Simulation summary

KGa₃ (I4̄m2, no. 119) by r²SCAN -> lattice thermal conductivity in its best direction at 300 K by the Boltzmann equation in r2SCAN 1.36 W/(m K)
CsDySb₂Te₅ (Pnma, no. 62), temperature: 300 by r2SCAN+rVV10 -> lattice thermal conductivity in its best direction at 300 K by the Boltzmann equation in r2SCAN 0.93 W/(m K), mean lattice thermal conductivity with one isotope of each element at 300 K by the Boltzmann equation in r2SCAN 0.59 W/(m K), share of the heat-carrying phonons' scattering that is by four-phonon collisions at 300 K by the Boltzmann equation in r2SCAN 12.0 %, free path beyond which half of the heat is carried at 300 K by the Boltzmann equation in r2SCAN 12.6 nm, lattice thermal conductivity along a at 300 K by the Boltzmann equation in r2SCAN 0.42 W/(m K), lattice thermal conductivity along b at 300 K by the Boltzmann equation in r2SCAN 0.93 W/(m K)
BeCN2 (Cmc21), temperature: 300 by r²SCAN -> lattice thermal conductivity in its best direction at 300 K by the Boltzmann equation in r2SCAN 138.96 W/(m K), mean lattice thermal conductivity with one isotope of each element at 300 K by the Boltzmann equation in r2SCAN 89.18 W/(m K), share of the heat-carrying phonons' scattering that is by four-phonon collisions at 300 K by the Boltzmann equation in r2SCAN 5.0 %, free path beyond which half of the heat is carried at 300 K by the Boltzmann equation in r2SCAN 79.1 nm, lattice thermal conductivity along a at 300 K by the Boltzmann equation in r2SCAN 55.29 W/(m K), lattice thermal conductivity along b at 300 K by the Boltzmann equation in r2SCAN 72.63 W/(m K)
Cs3TaTe4 (Pnma), temperature: 300 by r2SCAN+rVV10 -> lattice thermal conductivity in its best direction at 300 K by the Boltzmann equation in r2SCAN 0.18 W/(m K), mean lattice thermal conductivity with one isotope of each element at 300 K by the Boltzmann equation in r2SCAN 0.16 W/(m K), share of the heat-carrying phonons' scattering that is by four-phonon collisions at 300 K by the Boltzmann equation in r2SCAN 26.3 %, free path beyond which half of the heat is carried at 300 K by the Boltzmann equation in r2SCAN 1.8 nm, lattice thermal conductivity along a at 300 K by the Boltzmann equation in r2SCAN 0.15 W/(m K), lattice thermal conductivity along b at 300 K by the Boltzmann equation in r2SCAN 0.18 W/(m K)